Simulation summary

We ran HSE06 + spin-orbit coupling on the Si₁₋ₓSnₓ (x = 0.09375)/Si interface, coherently strained to (001)-oriented Si₀.₅Ge₀.₅ and found that its E_c(Si) - E_c(Si₀.₉₀₆₂₅Sn₀.₀₉₃₇₅) is -0.194 eV, its E_v(Si₀.₉₀₆₂₅Sn₀.₀₉₃₇₅) - E_v(Si) is 0.147 eV, its calculated energy gap of Si₀.₉₀₆₂₅Sn₀.₀₉₃₇₅ is 0.839 eV and its calculated energy gap of Si is 0.793 eV.
When the SrHfO₃/La₀.₅Y₀.₅Sc₀.₅In₀.₅O₃ interface, coherently strained to (001)-oriented PrScO₃ is calculated with a dielectric-dependent hybrid + spin-orbit coupling (remark: this method failed a lab check: barrier for electrons), the E_c(La₀.₅Y₀.₅Sc₀.₅In₀.₅O₃) - E_c(SrHfO₃) is 0.540 eV.
When the MgTe/Zn₀.₆₂₅Cd₀.₃₇₅Se₀.₀₆₂₅Te₀.₉₃₇₅ interface, coherently strained to (001)-oriented Zn₀.₅Mg₀.₅Te is calculated with HSE06 + spin-orbit coupling, the E_c(Zn₀.₆₂₅Cd₀.₃₇₅Se₀.₀₆₂₅Te₀.₉₃₇₅) - E_c(MgTe) is -0.801 eV, the E_v(MgTe) - E_v(Zn₀.₆₂₅Cd₀.₃₇₅Se₀.₀₆₂₅Te₀.₉₃₇₅) is -0.697 eV, the calculated energy gap of MgTe is 3.01 eV and the calculated energy gap of Zn₀.₆₂₅Cd₀.₃₇₅Se₀.₀₆₂₅Te₀.₉₃₇₅ is 1.51 eV.